{"formula": "SrMgO2", "sg": "P4/nmm", "xc": "PBEsol", "volume of the unit cell [Å³]": 108.6, "number of formula units Z": 2}
{"formula": "monoclinic AuSi2Sb2", "sg": "#15", "xc": "PBE", "cell volume V [Å³]": 488.5, "number of atoms in the cell": 20, "volume per atom [Å³]": 24.42}
{"formula": "rhombohedral ordered Mg0.5Cd0.5S", "sg": "#160", "xc": "PBEsol+D3(BJ)", "cell volume V (hexagonal axes) [Å³]": 274.9, "number of atoms in the cell": 12, "volume per atom [Å³]": 22.91}
{"formula": "orthorhombic GaAl7N8", "sg": "#25", "xc": "PBEsol", "volume of the conventional unit cell [Å³]": 169.5, "number of formula units Z": 1}